Computed values

When TiSrGeO5 [P2_1/c] (at 600 K) is calculated with r2SCAN, the lattice thermal conductivity (a) is 2.6 W/(m K), the lattice thermal conductivity (b) is 2.2 W/(m K) and the lattice thermal conductivity (c) is 2.2 W/(m K). When IrCo3TaTi [R3m] is calculated with HSE06 (remark: doubtful: it includes the strain energy of another functional's geometry), the energy of formation is -0.4 eV per atom. When RbGeBi [P6_3mc] is calculated with LDA (remark: doubtful: it includes the strain energy of another functional's geometry), the energy of formation is -0.2 eV per atom. We ran r2SCAN on Ga3CoSr2 [P6_3/mmc] and found that its quadrupole coupling size (Co) is 35.2 MHz, its highest NQR line (Co) is 7.52 MHz, its field gradient Vzz (Ga) is -7.07 ×10²¹ V/m², its field gradient's asymmetry (Ga) is 0.04, its quadrupole coupling size (Ga) is 29.2 MHz and its highest NQR line (Ga) is 14.6 MHz. When neutral interstitial palladium (Pd_i) in Ga4Pd3IrLa2 [P-4m2] (30-atom cell) is calculated with HSE06, the density of states within about 0.4 eV of the Fermi level is 0.467 states/eV per atom. We ran SevenNet-0 (machine-learned potential) on Mo2CoNi [I4/mmm] (remark: without LO-TO splitting) and found that its top optical phonon is 217 cm⁻¹. We ran r2SCAN on Cs2Pb(CO3)2 [R-3m] and found that its hole mass (in the ab plane) is 2.4 m_e. We ran HSE06 + spin-orbit coupling on holes in Al4SbAs3 [P-43m] and found that its Seebeck coefficient at 600 K (doping 1e+18 per cm³) is 574 μV/K, its Seebeck coefficient at 600 K (doping 1e+19 per cm³) is 378 μV/K, its Seebeck coefficient at 600 K (doping 1e+20 per cm³) is 197 μV/K and its Seebeck coefficient at 600 K (doping 1e+21 per cm³) is 81 μV/K. When the (010) surface of GdBiCr2O6 [Pmc21] is calculated with r2SCAN, the surface energy is 1.4 J/m². We ran HSE06 on Nb2V [Cmmm] (remark: without LO-TO splitting) and found that its top optical phonon is 239 cm⁻¹. When NbTi4Ge3 [I4/mcm] is calculated with r2SCAN, the energy of formation is -0.7 eV per atom. We ran r2SCAN on GdAu [Cmcm] and found that its states at Fermi level with spin-orbit coupling is 0.62 per eV per atom.